NaCu2PaCl8 (P-1, no. 2) / HSE06 / calculated layer band gap 2.08 eV
Ba2CaRh (Immm, no. 71) / r2SCAN+rVV10 / calculated layer band gap 0.00 eV